Calculated properties

Calculations on L12 LuPt₃ with GGA-PBEsol yield a unit cell volume of 65.16 Å³, a number of atoms in the cell of 4 and a volume per atom of 16.29 Å³.
Calculations on B1 Be1 F5 in P2₁ with r²SCAN+rVV10 yield a volume of the unit cell of 151.3 Å³, a number of atoms in the cell of 14 and a volume per atom of 10.81 Å³.
Calculations on antifluorite Na₂Se in Fm-3m with r²SCAN yield a unit cell volume of 309.2 Å³ and a number of atoms in the cell of 12.
With r²SCAN+U, we obtain for Co1 O4 Sb1 in I4₁md a unit-cell volume (24 atoms) of 259.2 Å³ and a volume per atom of 10.80 Å³.
Calculations on Ca1 N1 Ru1 in P4₂/mmc with PET-OMAD-S (machine-learned potential) yield a conventional cell volume of 92.01 Å³, a number of formula units Z of 2 and a volume per atom of 15.34 Å³.
With MACE-MPA-0 (machine-learned potential), we obtain for Pb1 Sn1 in R-3m a volume of the unit cell (hexagonal axes, Z = 3) of 179.1 Å³.
Calculations on Ge5 Mg1 in P-62m with TM yield a conventional cell volume (Z = 1) of 106.8 Å³.
Calculations on C2 Cs2 O8 Pb2 in C2/m with r²SCAN yield a volume of the unit cell (28 atoms) of 537.0 Å³.
With TPSS, we obtain for Ca1 I2 in Pnnm a conventional cell volume of 256.7 Å³, a number of formula units Z of 2 and a volume per atom of 42.79 Å³.
With PET-OMat-S (machine-learned potential), we obtain for Cu1 Hf1 Mn1 Rh1 in P-42m a volume of the unit cell of 248.1 Å³ and a number of formula units Z of 4.
Calculations on Al2 Mg1 in P-3m1 with GGA-PBEsol yield a conventional cell volume of 54.27 Å³, a number of atoms in the cell of 3 and a volume per atom of 18.09 Å³.
Calculations on antiperovskite Sc₃BPb with GGA-PBEsol yield a cell volume (5 atoms) of 99.30 Å³ and a volume per atom of 19.86 Å³.
Calculations on C2 Nb1 Ta1 in P4/mmm with GGA-PBEsol yield a unit cell volume of 43.92 Å³ and a number of formula units Z of 1.
Calculations on ordered Ta₀.₅Nb₀.₅As₀.₅P₀.₅ in Pc with Hartree-Fock yield a unit cell volume (8 atoms) of 137.5 Å³.
With LAK, we obtain for LaB2C2 in I4/mcm a unit cell volume of 237.2 Å³ and a number of formula units Z of 4.
With r²SCAN, we obtain for Ba1 Bi1 I1 O2 in Cmcm a cell volume of 511.4 Å³ and a number of formula units Z of 4.